DFT results

We ran r2SCAN meta-GGA on Fe2Pt8Ga in C2/m and found that its number of 3d electrons per iron atom in filled states is 6.4, its centre of gravity of the occupied Fe 3d states with respect to the Fermi energy is -3.91 eV, its number of 5d electrons per platinum atom in filled states is 9.0, its centre of gravity of the occupied Pt 5d states with respect to the Fermi energy is -3.53 eV, its number of 4s electrons per gallium atom in filled states is 1.2 and its centre of gravity of the occupied Ga 4s states with respect to the Fermi energy is -7.55 eV.

When La substituting for Ti (14-fold site) in Ti2Ni in Fd-3m (1 in 16) is calculated with r2SCAN meta-GGA, the cell parameter a is 11.36 Å, the mean dopant-site bond length (CN = 14) is 3.021 Å and the ΔV<sub>atom</sub>/V<sub>atom</sub> is 3.207 %.

We ran r2SCAN meta-GGA on LaAgW<sub>2</sub>O<sub>8</sub> in P-1, #2 and found that its bulk modulus is 80 GPa.

When Cs<sub>3</sub>TlV<sub>2</sub>O<sub>8</sub> in P-3m1, #164 is calculated with r2SCAN shifted to the HSE06 gap, the n<sub>o</sub>(589 nm) is 1.95 and the refractive index along the c axis at 589 nm is 1.96.

When TiCo<sub>4</sub>Ga in F-43m, #216 (on the lattice of LuCo4Ga) is calculated with PBEsol+DMFT, the largest persistent d-electron local moment in the paramagnet is 0.521 μB, the largest instantaneous d-shell moment m<sub>inst</sub> is 1.628 μB and the effective mass enhancement is 1.834.

When LaRh<sub>5</sub>Ge<sub>2</sub> in Immm, #71 is calculated with r2SCAN meta-GGA, the single-crystal elastic constant C44 is 37.0 GPa, the single-crystal elastic constant C55 is 101 GPa and the single-crystal elastic constant C66 is 51.4 GPa.

When LaBiO<sub>2</sub>Se in P2<sub>1</sub>/m, #11 (at 600 K) is calculated with r2SCAN meta-GGA, the frequency at 50% cumulative lattice thermal conductivity for 100 nm grains is 50 cm⁻¹ and the frequency at 90% cumulative lattice thermal conductivity for 100 nm grains is 332 cm⁻¹.

We ran r2SCAN+U on LiCrW2O8 in C2/c and found that its average Li Bader charge is 0.92 e, its average Cr Bader charge is 1.97 e, its average W Bader charge is 3.19 e and its average O Bader charge is -1.16 e.